Simulation summary

| compound | space group | method | result |
|---|---|---|---|
| Cs3AcO3 | Imma, #74 | r²SCAN+rVV10 | electrons per atom (filled shells, Cs 5p) 5.9; band centre from the valence band top (filled shells, Cs 5p) -8.72 eV; electrons per atom (filled shells, Ac 6d) 1.3; band centre from the valence band top (filled shells, Ac 6d) -1.56 eV; electrons per atom (filled shells, Ac 5f) 0.5; band centre from the valence band top (filled shells, Ac 5f) -1.56 eV |
| Zr3Mn2Ni | P4/mmm, #123 | DFT-r2SCAN | electrons per atom (filled shells, Zr 4d) 3.3; band centre from the Fermi level (filled shells, Zr 4d) -1.82 eV; electrons per atom (filled shells, Mn 3d) 5.6; band centre from the Fermi level (filled shells, Mn 3d) -2.48 eV; electrons per atom (filled shells, Ni 3d) 8.8; band centre from the Fermi level (filled shells, Ni 3d) -2.25 eV |
| Cs2(C6HO4Cl2)2(C6H2O4Cl2)·6H2O | P-1, #2 | r²SCAN+rVV10 | electrons per atom (filled shells, Cs 5p) 6.0; band centre from the valence band top (filled shells, Cs 5p) -6.67 eV; electrons per atom (filled shells, H 1s) 0.4; band centre from the valence band top (filled shells, H 1s) -8.01 eV; electrons per atom (filled shells, C 2p) 2.2; band centre from the valence band top (filled shells, C 2p) -6.00 eV |
| SrIn2(P2O7)2 | C2/c | DFT-r2SCAN | electrons per atom (filled shells, In 5s) 0.5; band centre from the valence band top (filled shells, In 5s) -6.29 eV; electrons per atom (filled shells, In 5p) 0.7; band centre from the valence band top (filled shells, In 5p) -4.64 eV; electrons per atom (filled shells, P 3p) 1.1; band centre from the valence band top (filled shells, P 3p) -5.15 eV |
| EuNi5P3 | Cmcm | DFT-r2SCAN | electrons per atom (filled shells, Eu 5d) 2.0; electrons per atom (filled shells, Eu 4f) 6.8; band centre from the Fermi level (filled shells, Eu 4f) -0.42 eV; electrons per atom (filled shells, Ni 3d) 8.8; band centre from the Fermi level (filled shells, Ni 3d) -2.49 eV; electrons per atom (filled shells, P 3p) 3.8 |
| Y2CuZn3Al4 | P-4m2 | DFT-r2SCAN | electrons per atom (filled shells, Al 3p) 2.8; band centre from the Fermi level (filled shells, Al 3p) -3.02 eV |
| Sc2PtIn8 | P4/mmm | DFT-r2SCAN | electrons per atom (filled shells, In 5p) 2.1; band centre from the Fermi level (filled shells, In 5p) -3.70 eV |
| Pb4SiO4Br4 | P21/c | DFT-r2SCAN | electrons per atom (filled shells, Pb 6s) 1.9; band centre from the valence band top (filled shells, Pb 6s) -5.73 eV; electrons per atom (filled shells, Pb 6p) 1.0; band centre from the valence band top (filled shells, Pb 6p) -2.43 eV; electrons per atom (filled shells, Si 3p) 0.9; band centre from the valence band top (filled shells, Si 3p) -4.10 eV |